compound, symmetry, method, result
ZnSnO2, P4/nmm, rev-vdW-DF2, cell volume 120.9 Å³; number of formula units Z 2
trigonal Li₂Ga₂Ge₂Si₁₀Se₂S, "P-3m1, No. 164", r2SCAN+rVV10, volume of the conventional unit cell 393.3 Å³; number of formula units Z 1
monoclinic AuGaHfO₃, "P2₁/c, No. 14", r2SCAN+rVV10, cell volume V (Z = 4) 316.1 Å³
rhombohedral PbCaS₂, "R-3m, No. 166", TM, "cell volume V (hexagonal axes, 12 atoms) 296.0 Å³; volume per atom 24.67 Å³"
hexagonal Dy₃RuAl₃Si₂, "P-62m, No. 189", PBE, volume of the conventional unit cell 174.9 Å³; number of formula units Z 1
rhombohedral V₈W₅, "R-3m, No. 166", r2SCAN, cell volume V (hexagonal axes) 562.4 Å³; number of atoms in the cell 39
trigonal NiTeSe, "P3m1, No. 156", r2SCAN+rVV10, volume of the unit cell 60.42 Å³; number of formula units Z 1; volume per atom 20.14 Å³
orthorhombic IrPdSi₂, "Pmn2₁, No. 31", PBE, cell volume 117.9 Å³; number of formula units Z 2; volume per atom 14.74 Å³
tetragonal Nb₃Si, "I-4, No. 82", r2SCAN, volume of the conventional unit cell (32 atoms) 545.3 Å³; volume per atom 17.04 Å³
YGaI, P-3m1, r2SCAN+rVV10, unit-cell volume 172.2 Å³; number of atoms in the cell 6; volume per atom 28.70 Å³
antifluorite potassium selenide, -, BEEF-vdW, cell volume 478.1 Å³; number of formula units Z 4
hexagonal CuAg, "P-6m2, No. 187", BEEF-vdW, unit cell volume 31.42 Å³; number of formula units Z 1
tetragonal AlTi₃₆N₄₀, "P4, No. 75", r2SCAN, volume of the conventional unit cell (Z = 1) 746.9 Å³
trigonal InB₂N₂Sb, "P3m1, No. 156", rev-vdW-DF2, unit cell volume 86.40 Å³; number of atoms in the cell 6; volume per atom 14.40 Å³
hexagonal BiNbSe₄, "P-6m2, No. 187", PBE+D3(BJ), volume of the unit cell (6 atoms) 144.4 Å³
trigonal vanadium disulfide, "P-3m1, No. 164", PBEsol, volume of the conventional unit cell (3 atoms) 48.87 Å³